Computed values

compound & symmetry & system & theory & phonon frequency below which 50% of the heat is carried for a grain size of 100 nm [cm-1] & phonon frequency below which 90% of the heat is carried for a grain size of 100 nm [cm-1] \\
\hline
monoclinic Mg$_7$Si$_8$O$_{22}$(O$_2$) & C2/m, monoclinic & 600 K & DFT (r2SCAN) & 125 & 447 \\
tetragonal AgCd$_2$GaSe$_4$ & I$\bar{4}$2m, tetragonal & 300 K & r2SCAN+rVV10 & 31 & 89 \\
V2OF5 & P1 & at 600 K & r2SCAN+U & 93 & 305 \\
trigonal CaMg$_2$Sb$_2$ & P$\bar{3}$m1, trigonal & 600 K & r2SCAN+rVV10 & 60 & 106 \\
double perovskite Ba$_2$ScSbO$_6$ & - & 600 K & DFT (r2SCAN) & 90 & 310 \\
trigonal BaInAlF$_6$ & P3m1, trigonal & 300 K & DFT (r2SCAN) & 73 & 400 \\
monoclinic Y$_2$MnPdO$_6$ & P2$_1$/c, monoclinic & 600 K & r2SCAN+U & 78 & 261 \\
trigonal Mg$_2$Ga$_2$Se$_3$S$_2$ & P$\bar{3}$m1, trigonal & 600 K & r2SCAN+rVV10 & 73 & 114 \\
rhombohedral Cu$_3$MgFe$_2$O$_8$ & R$\bar{3}$m, rhombohedral & 600 K & r2SCAN+U & 101 & 238 \\
InP4N7 & Pmn21 & at 600 K & DFT (r2SCAN) & 254 & 532 \\
tetragonal ZnRuSbO$_6$ & P4$_2$nm, tetragonal & 600 K & DFT (r2SCAN) & 93 & 215 \\
orthorhombic Ca$_2$NbN$_3$ & Cmc2$_1$, orthorhombic & 600 K & DFT (r2SCAN) & 100 & 232 \\
orthorhombic NaCu$_2$O$_2$ & Pnma, orthorhombic & 300 K & DFT (r2SCAN) & 94 & 221 \\
monoclinic Rb$_4$ThO$_4$ & C2/m, monoclinic & 300 K & DFT (r2SCAN) & 48 & 244 \\
monoclinic PdV$_2$O$_6$ & C2/c, monoclinic & 600 K & DFT (r2SCAN) & 80 & 698 \\
Rb3FeS3 & Cmce & at 300 K & r2SCAN+rVV10 & 27 & 74 \\